Cs2LiFeCl6, (110) film, about 14 Å thick, with I for the outermost Cl by HSE06 hybrid DFT → calculated band gap 0.0 eV
NbW2 (space group P-3m1) by HSE06 hybrid DFT → calculated band gap 0.0 eV